The (100) surface of HfZrGa2 (space group I-4m2) (9.6 Å film) was studied in optB88-vdW (remark: doubtful: it includes the strain energy of another functional's geometry), where its γ_surf equals 2.1 J m-2.
Within r2SCAN+rVV10, K6Br5F (space group C2/m) is found to have a nearest-neighbour K–F distance of 2.87 Å and a nearest-neighbour K–Br distance of 3.16 Å.
Within r2SCAN shifted to the HSE06 gap, the sodium iron uranium nitride Na4FeU3N8 (space group C2/m) is found to have a n(0) of 2.58, a high-frequency dielectric constant ε∞ of 6.66, a refractive index n (λ = 589 nm) of 2.95, an optical anisotropy Δn in the long-wavelength limit of 0.696, a birefringence (λ = 589 nm) of 1.205 and an E_onset (direct absorption, α = 1/μm) of 1.81 eV.
cubic hafnium(IV) nitride (carriers: electrons) was studied in a model fitted to full electron-phonon transport (PBEsol, on bands fitted to HSE06's, with spin-orbit coupling), where its peak n-type power factor (PF) equals 21 μW/(cm K²).
the gadolinium gallium oxide GdGa3O6 (space group R3) ([0001] axis strained uniaxially by +2.4%) was studied in DFT (r2SCAN), where its lowest zone-centre optic mode frequency (negative when imaginary) equals 126.2 cm-1.
LaCuTe2 (space group P21/c) was studied in hybrid DFT (HSE06), where its calculated Eg (direct) equals 1.21 eV, its calculated fundamental gap including spin–orbit effects equals 0.95 eV and its calculated min. direct gap (incl. SOC) equals 0.95 eV.
the potassium aluminum telluride KAlTe2 (space group P42/m) was studied in DFT-PBEsol, where its conduction-band effective mass equals 0.70 m0.
Hg(ClO4)2·6H2O (space group P-3m1) was studied in r2SCAN+rVV10, where its conduction-band effective mass equals 0.89 m0.
Sr2CaGe2N2 (space group P21/m) was studied in DFT (r2SCAN), where its intensity reflection coefficient at 450 nm equals 31 %, its intensity reflection coefficient at 550 nm equals 31 %, its intensity reflection coefficient at 633 nm equals 25 % and its intensity reflection coefficient at 650 nm equals 24 %.
Within r2SCAN+rVV10, La4SbPSe2 (space group P2/m) is found to have a nearest-neighbour La–P distance of 3.02 Å, a nearest-neighbour La–Se distance of 3.05 Å and a nearest-neighbour La–Sb distance of 3.14 Å.
Y3AlO6 (space group Cmc21) was studied in strained cells' levels (r2SCAN, without spin-orbit coupling), where its conduction-band deformation potential equals 2.0 eV.
Within DFT (r2SCAN), the (111) surface of Ca2WRe2O12 (space group C2/c) is found to have a γ_surf of 0.4 J m-2.
TiCrMo2C2N2 (space group P-3m1) (superlattice with a 2 + 2 repeat) was studied in DFT (r2SCAN), where its D(E) averaged from about 0.4 eV below to about 0.4 eV above EF equals 0.366 states/eV per atom, its spin polarization around the Fermi energy equals -4.68 % and its largest single-site spin moment (m_max) equals 0.586 μB.
Within r2SCAN shifted to the HSE06 gap, the barium calcium lead fluoride Ba2CaPbF8 (space group I4/mmm) is found to have a n(0) of 1.59, a high-frequency dielectric constant ε∞ of 2.52, a refractive index n (λ = 589 nm) of 1.60, an optical anisotropy Δn in the long-wavelength limit of 0.001, a birefringence (λ = 589 nm) of 0.000 and a constringence of 58.
Zn2SbN3 (space group Cc) was studied in r2SCAN+rVV10, where its crystallographic density Dx equals 6.38 g/cm3, its energy above the convex hull of competing phases equals 38 meV atom⁻¹ and its cohesive energy of the solid equals 3.44 eV/atom.
A substitutional nickel impurity at the magnesium site in magnesium cadmium telluride Mg3CdTe4 (space group P-43m) (under the most favorable growth conditions for the defect) was studied in r2SCAN+rVV10 with HSE06 band edges, where its defect formation energy at mid-gap equals 0.97 eV.
Within DFT (r2SCAN), the cobalt manganese silicide Co2MnSi (space group P4/mmm) is found to have a modulus of the manganese nuclear quadrupole coupling e²Qq/h of 30.9 MHz, a max. NQR freq. (Mn) of 9.27 MHz, a principal EFG component Vzz at the Si site of 2.04 ×10²¹ V/m² and an asymmetry parameter η of the Si EFG tensor of 0.00.
In7GaSe4S4 (space group P3m1) was studied in evGW0@r2SCAN, where its calculated minimum direct band gap equals 1.556 eV.
Ti4Pd intermetallic (space group I4/mmm) was studied in DFT (r2SCAN), where its ρλ along the worst axis equals 19.6 ×10⁻¹⁶ Ω m².
TiV6Mn2 intermetallic (space group C2/m) was studied in DFT (r2SCAN) (remark: metallic, and in good metals electrons carry most of the heat), where its bulk-to-shear modulus ratio equals 3.18, its longitudinal acoustic velocity equals 6.61 km/s, its S-wave velocity VS equals 3.11 km/s, its average speed of sound equals 3.50 km/s, its Debye temperature θD equals 445 K and its amorphous limit of the lattice thermal conductivity equals 1.3 W/m-K.
Within DFT (r2SCAN), Fe7Ga intermetallic (space group I4/mmm) is found to have a fractional change in magnetic moment per fractional change in volume of 0.69 and a bulk modulus of elasticity of 165 GPa.
Within DFT (r2SCAN), a neutral Ge vacancy in Sc2GeO5 (space group C2/c) (site 8f at 0.17 0.39 0.54, Ge-rich) is found to have a Δμ_tot of 0.0 μB.
Cu2ZrTeSe2 (space group C2/m) was studied in DFT (r2SCAN), where its principal EFG component Vzz at the Zr site equals -4.12 ×10²¹ V/m², its asymmetry parameter η of the Zr EFG tensor equals 0.68, its modulus of the zirconium nuclear quadrupole coupling e²Qq/h equals 17.5 MHz, its max. NQR freq. (Zr) equals 4.89 MHz, its principal EFG component Vzz at the Te site equals -18.1 ×10²¹ V/m² and its asymmetry parameter η of the Te EFG tensor equals 0.59.
Within PET-MAD-S 1.6+D3(BJ) (machine-learned potential), the bismuth indium sulfide Bi3InS6 (space group R3m) ((0001)-plane biaxial strain: +4.5%) is found to have a lowest zone-centre optic mode frequency (negative when imaginary) of 17.87 cm-1.
the barium copper oxide BaCu2O2 (space group I41/amd) was studied in DFT (r2SCAN), where its modulus of the copper nuclear quadrupole coupling e²Qq/h equals 52.6 MHz, its max. NQR freq. (Cu) equals 27.4 MHz, its principal EFG component Vzz at the O site equals -4.32 ×10²¹ V/m², its asymmetry parameter η of the O EFG tensor equals 0.84, its modulus of the oxygen nuclear quadrupole coupling e²Qq/h equals 2.68 MHz and its max. NQR freq. (O) equals 0.726 MHz.
Within HSE06 + SOC, electrons in K2SiP2 (space group Ibam) is found to have a thermoelectric power at 600 K and a carrier density of 1e+18 cm⁻³ of -614 uV/K, a thermoelectric power at 600 K and a carrier density of 1e+19 cm⁻³ of -417 uV/K, a thermoelectric power at 600 K and a carrier density of 1e+20 cm⁻³ of -226 uV/K and a thermoelectric power at 600 K and a carrier density of 1e+21 cm⁻³ of -92 uV/K.
Ca4RhAg intermetallic (space group C2/c) was studied in DFT (r2SCAN), where its Ca-3d N(EF) per eV per Ca atom equals 0.41, its Rh-4d N(EF) per eV per Rh atom equals 0.18 and its Ag-4d N(EF) per eV per Ag atom equals 0.022.
the rubidium thallium chromium bromide Rb2TlCrBr6 (space group P21/c) was studied in r2SCAN+U+rVV10, where its principal EFG component Vzz at the Cr site equals 0.35 ×10²¹ V/m², its asymmetry parameter η of the Cr EFG tensor equals 0.65, its modulus of the chromium nuclear quadrupole coupling e²Qq/h equals 1.26 MHz and its max. NQR freq. (Cr) equals 0.671 MHz.
Within r2SCAN+rVV10, the radium iron selenide RaFe2Se4 (space group I4/m) (T/K = 300) is found to have a median group velocity vg of the heat carriers in the most thermally resistive direction of 1.3 km/s and a median phonon lifetime (heat-carrying modes, minimum-κ direction) of 8.2 ps.
Within r2SCAN+U, the cesium iron fluoride Cs3Fe2F9 (space group P63/mmc) is found to have a single-crystal elastic constant C11 of 45.2 GPa, a single-crystal elastic constant C12 of 22.3 GPa, a single-crystal elastic constant C13 of 14.2 GPa, a single-crystal elastic constant C33 of 34.3 GPa and a single-crystal elastic constant C44 of 12.2 GPa.
Within DFT (r2SCAN), Y3CAs (space group Cmcm) is found to have a magnetic moment per atom of 0.0 μB/atom.
the iridium zinc silicide Ir2ZnSi (space group Cmcm) was studied in DFT (r2SCAN), where its Ir-5d N(EF) per eV per Ir atom equals 0.66, its Zn-3d N(EF) per eV per Zn atom equals 0.015 and its Si-3p N(EF) per eV per Si atom equals 0.16.